First-principles data

crystal	space group	system	functional	direction-averaged surface stress (tensile positive) [N/m]
Zr3ON	R-3	(10-10) surface, top layer Zr3ON, then Zr3ON	r²SCAN	0.4
Al2CuIr	Cmme	(110) surface, top layer Al2CuIr, then Al2CuIr	r²SCAN	3.5
Co2P	Pnma	(101) surface, ending in CoP over Co	r²SCAN	0.8
Ruddlesden–Popper Ru3Sr4O10	Cmce	(001) surface, top layer 3 O, then Sr4Ru3O4	r²SCAN	0.2
L12 Ga3Sc	-	(110) surface, top layer half a plane of Ga, then ScGa	r²SCAN	1.3
Au2MgF8	C2/m	(11-1) surface, top layer F, then F, Au (out of AuF), F (out of AuF), F and Mg	r²SCAN+rVV10	-0.1
La2N2Se	C2/c	(101) surface, top layer La, then N2Se	r²SCAN	1.8
iron diarsenide	Pnnm	(101) surface, top layer As, then Fe	r²SCAN	0.8